Computed values

Crystal & Symmetry & Case & expt. & Theory & Result \\
\hline
Tl2CuPdCl6 & P21/m & - & - & r2SCAN+rVV10 & density 5.11 g/cm³; energy relative to the most stable decomposition products 30 meV per atom; cohesive energy of the solid 3.05 eV atom⁻¹ \\
La2ScMoO6 & P21/c & double counting: following, kelvin: 600 & - & PBEsol+DMFT at 600 K & magnetic-ion character at the poorer band edge in DMFT, set to 0 if gapless or if a wide band determines the gap 74 % \\
Ba2CuPdO4 & P21/m & - & - & r2SCAN & density 6.25 g/cm³ \\
α-quartz SiO2 & P3121 & +2.4% uniaxial strain along [0001] & - & PBEsol & E_strained − E_unstrained 1.684 meV per atom; uniaxial normal stress (compression negative) 2.050 GPa \\
KGeF3 & R3c & - & - & PBEsol & heat of formation -2.44 eV atom⁻¹ \\
TaAlN2 & P3m1 & - & - & PBEsol & ρ_0λ averaged over transport directions 13.33 10⁻¹⁶ Ω m²; in-plane ρλ product 14.72 10⁻¹⁶ Ω m²; c-axis resistivity scaling figure of merit (ρ_0λ) 11.20 10⁻¹⁶ Ω m²; Voigt-Reuss-Hill Poisson ratio ν_VRH 0.346; longitudinal sound speed in the polycrystalline material 6.127 km/s; polycrystalline transverse sound velocity 2.972 km/s \\
NiFe2O2F4 & P42/mnm & - & - & r2SCAN+U & volume per atom 11.1 A^3/atom \\
ordered MgTe0.25Se0.75 & P-6m2 & - & - & r2SCAN+rVV10 & density 4.42 g/cm³; cohesive energy of the solid 3.56 eV atom⁻¹ \\
lanthanum metaborate & Cc & - & LaB3O6 (C2/c): density = 4.2 g/cm³ (single crystal, X-ray density, X-ray diffraction) & HSE06 & computed E_g^dir 7.43 eV; density 5.12 g/cm³; energy relative to the most stable decomposition products 72 meV per atom \\
GdMn2H6 & F-43m & element: H & - & PET-OMat, harmonic, on a structure that the potential relaxed and DFT didn't & wavenumber of the lowest-lying q = 0 optical phonon computed with an ML potential (negative for an unstable mode) -163 cm^-1; ω_max(Γ) (MLIP, no LO-TO splitting) 1766 cm^-1; lowest vibrational wavenumber among modes that double the unit cell (machine-learned force field, negative when imaginary) -191 cm^-1; wavenumber of the largest imaginary mode from a machine-learned force field (written as negative, 0 if absent) -191 cm^-1; MLIP maximum phonon frequency 1766 cm^-1 \\
TlPbTe2F2 & P4mm & - & - & r2SCAN+rVV10 & hyperbolic bandwidth 2.28 eV; C* (CIE L*C*h) 35; lightness L* 83; colour coordinate a* -6; b* (yellowness/blueness) 34; lowest principal plasma energy 0.07 eV \\
D022 NbPd3 & I4/mmm & - & - & PBEsol & D(E) averaged from about 0.2 eV below to about 0.2 eV above E_F 0.464 states/eV per atom; mean magnitude of the group velocity on the Fermi surface 4.591 10⁵ m/s; VRH shear modulus G 96.18 GPa; isotropic Young's modulus in the Voigt–Reuss–Hill (VRH) scheme 253.1 GPa; elastic constant C11 310.0 GPa; elastic constant C12 200.3 GPa \\